DFT results

Q: What does DFT-r2SCAN give for Ge$_3$P$_4$ in P$\bar{4}$3m?
A: The conventional cell volume is 142.7 Å³, the number of formula units Z is 1 and the volume per atom is 20.39 Å³.